Formula & Symmetry & Case & Functional & Frequency below which heat is carried in 100 nm grains (50%) [cm-1] & Frequency below which heat is carried in 100 nm grains (90%) [cm-1] \\
\hline
CdSnAsP & Cc & at 600 K & r2SCAN+rVV10 & 41 & 107 \\